Simulation summary

[PBEsol] rhombohedral MgSiN2 (10-14) surface (space group R-3m): specific surface energy = 1.15 J/m²
[r²SCAN+rVV10] orthorhombic GaAs (space group Pnnm): density ρ = 5.12 g/cm³, cohesive energy = 3.39 eV/atom [measured: GaAs (F-43m): density = 5.318 g/cm³ (298 K), cohesive energy = 3.26 eV per atom (bulk 3D crystal)]